First-principles data

formula; symmetry; experiment; theory; remark; result
PmTb4N5; I4/m, tetragonal; -; r²SCAN; 4f levels left out; "energy above hull 10 meV/atom; density 9.24 g/cm³"
BiIrF8; P21/m, monoclinic; -; r²SCAN+rVV10; -; "energy above hull 8 meV/atom; cohesive energy 3.76 eV/atom; density 6.42 g/cm³; formation energy with spin-orbit coupling -1.998 eV/atom"
BaAl2GeO6; C2/c, monoclinic; -; r²SCAN; -; "energy above hull 54 meV/atom; cohesive energy 5.88 eV/atom; density 4.25 g/cm³"
Rb2Cu2PaTe4; C2/m, monoclinic; -; r²SCAN+rVV10; -; "energy above hull 0.0 meV/atom; cohesive energy 3.87 eV/atom; density 6.09 g/cm³; formation energy with spin-orbit coupling -0.884 eV/atom"
Ba2YWO6; C2/m; -; r²SCAN+U; -; "energy above hull 0.0 meV/atom; density 7.15 g/cm³"
NpZrS4; C2/m, monoclinic; -; r²SCAN+rVV10; -; "energy above hull 109 meV/atom; cohesive energy 5.61 eV/atom; density 5.03 g/cm³; formation energy with spin-orbit coupling -1.746 eV/atom"
Fr3VOF5; I4mm; -; r²SCAN+U; -; "energy above hull 0.0 meV/atom; density 6.25 g/cm³; formation energy with spin-orbit coupling -2.955 eV/atom"
InGaS3; Cmc21; -; r²SCAN+rVV10; -; "energy above hull 0.0 meV/atom; cohesive energy 3.78 eV/atom; density 4.18 g/cm³"
K3Ac3NpS8; R-3m; -; r²SCAN+rVV10; -; "energy above hull 51 meV/atom; cohesive energy 5.03 eV/atom; density 4.51 g/cm³; formation energy with spin-orbit coupling -2.101 eV/atom"
LaGdO2Te; I4mm, tetragonal; -; r²SCAN; -; "energy above hull 13 meV/atom; cohesive energy 6.41 eV/atom; density 7.17 g/cm³; formation energy with spin-orbit coupling -3.229 eV/atom"
K2FeF5; C2/m, monoclinic; K2FeF5 (orthorhombic, Pn2_1a, Pna21): density = 3.16 g/cm³ (measured density); r²SCAN+U; -; "energy above hull 0.0 meV/atom; density 3.19 g/cm³"
Fr2Rb5O2Br3; I4/mmm; -; r²SCAN+rVV10; -; "energy above hull 10 meV/atom; density 4.45 g/cm³; formation energy with spin-orbit coupling -1.566 eV/atom"
SrMn3I8; R-3m; -; r²SCAN+U+rVV10; -; "energy above hull 37 meV/atom; density 4.75 g/cm³; formation energy with spin-orbit coupling -1.067 eV/atom"
Li3CrO4; P212121, orthorhombic; -; r²SCAN+U; -; "energy above hull 6 meV/atom; density 2.67 g/cm³"
Cs2Pb2(CO3)3; I213; -; r²SCAN; -; "energy above hull 0.0 meV/atom; cohesive energy 5.12 eV/atom; density 5.47 g/cm³; formation energy with spin-orbit coupling -1.610 eV/atom"
LiTlDyCl5; C2/c, monoclinic; -; r²SCAN+rVV10; 4f levels left out; "energy above hull 47 meV/atom; density 4.06 g/cm³; formation energy with spin-orbit coupling -2.151 eV/atom"
Ti2Mn2Ir2GeSi; P-4m2, tetragonal; -; r²SCAN; -; "energy above hull 131 meV/atom; cohesive energy 5.45 eV/atom; density 11.03 g/cm³; formation energy with spin-orbit coupling -0.611 eV/atom"
NiTc2O8; P-3m1, trigonal; -; r²SCAN+U+rVV10; -; "energy above hull 0.0 meV/atom; density 3.88 g/cm³"
Hg3Se2Br2; C2/m, monoclinic; density = 7.577 g/cm³ (monoclinic, X-ray density); r²SCAN+rVV10; -; "energy above hull 0.0 meV/atom; cohesive energy 1.95 eV/atom; density 7.55 g/cm³; formation energy with spin-orbit coupling -0.441 eV/atom"
RbLiZrTe3; P21/m; -; r²SCAN+rVV10; -; "energy above hull 0.0 meV/atom; cohesive energy 3.84 eV/atom; density 4.78 g/cm³; formation energy with spin-orbit coupling -1.174 eV/atom"
CaPd(CO3)2; R-3, rhombohedral; -; r²SCAN; -; "energy above hull 45 meV/atom; cohesive energy 5.54 eV/atom; density 3.87 g/cm³"
Ba2Cu2PtO6; R-3m, rhombohedral; -; r²SCAN; -; "energy above hull 108 meV/atom; cohesive energy 4.65 eV/atom; density 7.25 g/cm³; formation energy with spin-orbit coupling -1.520 eV/atom"
CsCdPbAs2; C2/m, monoclinic; -; r²SCAN+rVV10; -; "energy above hull 35 meV/atom; cohesive energy 2.63 eV/atom; density 6.51 g/cm³; formation energy with spin-orbit coupling -0.350 eV/atom"
Fr2NiO2; I4/mmm; -; r²SCAN+U+rVV10; -; "energy above hull 0.0 meV/atom; density 6.59 g/cm³; formation energy with spin-orbit coupling -1.197 eV/atom"